Within r2SCAN+U, Sr2La2MgMnO8 (space group C2/m) is found to have a splitting between the top valence band and the next same-spin band of 0.07 eV.
Within r2SCAN shifted to the HSE06 gap, K4La3PuO8 (space group R-3m) is found to have a theoretical absorption onset energy minus bandgap of 0.14 eV, a lowest photon energy with direct absorption coefficient α_dir ≥ 10 μm⁻¹ of 6.15 eV, an α at 589 nm (direct transitions only) of 0.00 per μm and an ideal PCE at 0.5 μm absorber thickness (direct transitions only) of 7.2 %.